## Fe3Al4Si (P4/mmm)
r2SCAN with spin-orbit coupling results
E_inv (r2SCAN, negative for inverted bands): 0.11 eV